Simulation summary

At the DFT (LDA) level, SrLiSb in P63/mmc shows an average electron effective mass of 0.36 m_e.
At the DFT-r2SCAN level, HfZr3Zn8 in P3m1 shows a calculated E_g (with SOC) of 0.00 eV.
According to r2SCAN+rVV10, a-Nb0.51Ta0.17Ti0.12Te0.2O2.34 (remark: a learned potential made the glass) has a harmonic c_V at 100 K of 0.178 J/(g K), a harmonic c_V at 150 K of 0.266 J/(g K), a harmonic c_V at 200 K of 0.333 J/(g K), a harmonic c_V at 250 K of 0.384 J/(g K), a harmonic c_V at 300 K of 0.422 J/(g K) and a harmonic c_V at 400 K of 0.471 J/(g K).
At the DFT (LDA) level, CdMnS2 in Cm (ε_biax = +1% in the (100) plane, all other strains zero) shows a net magnetization of 0.00 μB per atom.